Crystal; Space group; Method; Result
TiPt2Se6; C2/m; r2SCAN+rVV10; cell volume V (18 atoms) 397.8 Å³
BaMgAl3; I-4m2; PBEsol+D3(BJ); "cell volume V 235.6 Å³; number of atoms in the cell 10; volume per atom 23.56 Å³"
silver boride Ag2B3; No. 194; PET-OMat-S (machine-learned potential); "cell volume V 118.3 Å³; number of atoms in the cell 10"
Ni6Hg2Cd2Zn3Al2; No. 139; r²SCAN; "cell volume V 428.7 Å³; number of formula units Z 2"
ScIrPdIn intermetallic; No. 119; PBEsol; "cell volume V 132.6 Å³; number of atoms in the cell 8"
CaPd2GeSi; P4/nmm; r²SCAN; "cell volume V 181.0 Å³; number of formula units Z 2; volume per atom 18.10 Å³"
Hf2GeAs3; No. 115; SevenNet-0 (machine-learned potential); "cell volume V 113.9 Å³; number of formula units Z 1; volume per atom 18.98 Å³"
AgTaO3; Pnma; PBEsol; "cell volume V 239.0 Å³; number of atoms in the cell 20"
B20 MnSi; P213; vdW-DF2; cell volume V (Z = 4) 97.60 Å³
sodium silver gold carbide Na3Ag2AuC6; No. 12; optB88-vdW; cell volume V (24 atoms) 437.6 Å³
α-cristobalite SiO2; No. 92; non-SCC DFTB (tight binding); "cell volume V 162.3 Å³; number of formula units Z 4; volume per atom 13.53 Å³"
ZnBeGeSiN4; No. 26; HSEsol; "cell volume V 152.8 Å³; number of formula units Z 2"
Cu2Au2Ag intermetallic; No. 15; BEEF-vdW; "cell volume V 324.2 Å³; number of atoms in the cell 20; volume per atom 16.21 Å³"
La2Mg4RuAg; Amm2; r²SCAN; "cell volume V (Z = 2) 390.6 Å³; volume per atom 24.41 Å³"
β-Ga2O3; No. 12; vdW-DF3-opt1; "cell volume V 212.5 Å³; number of atoms in the cell 20; volume per atom 10.62 Å³"
Ni9SbSn2; No. 123; PBEsol; "cell volume V (12 atoms) 149.2 Å³; volume per atom 12.43 Å³"